Calculated properties

| Compound | Symmetry | System | Functional | Volume [A^3/atom] |
|---|---|---|---|---|
| AgSbS | C2/m, No. 12 | - | r2SCAN | 24.7 |
| GeBiTe3 | R-3, No. 148 | - | rev-vdW-DF2 | 33.6 |
| theta-Fe4Al13 | C2/m | - | PBEsol | 14.0 |
| V3CoNi2 | P4/mmm | - | r2SCAN | 11.5 |
| Ce2ONTe | I-4m2, No. 119 | - | r2SCAN | 20.9 |
| Ti2WNi | Fm-3m, No. 225 | uniaxial [001] strain of +1% | HSE06 | 14.5 |
| CaPbBi2Te5 | P3m1 | - | r2SCAN | 35.6 |
| Tl3La3ZrS8 | R-3m, No. 166 | - | r2SCAN+rVV10 | 29.3 |